DFT results

Within DFT (r2SCAN), monoclinic Ba2PbGe (barium lead germanide) (C2) is found to have a unit cell volume of 300.9 Å³ and a number of atoms in the cell of 8.